{"compound": "NiPtW", "space_group": "I4mm, no. 107", "method": "PBEsol", "unit-cell volume [Å³]": 81.64, "number of formula units Z": 2}
{"compound": "AgLaO3", "space_group": "P6_3cm, no. 185", "method": "PBE", "volume of the conventional unit cell [Å³]": 470.9, "number of atoms in the cell": 30}
{"compound": "AsFeMn", "space_group": "P-62m, no. 189", "method": "LDA", "unit cell volume (9 atoms) [Å³]": 109.0}
{"compound": "Cu2S2SeZr", "space_group": "C2/m, no. 12", "method": "r2SCAN", "volume of the conventional unit cell [Å³]": 463.2, "number of formula units Z": 4, "volume per atom [Å³]": 19.30}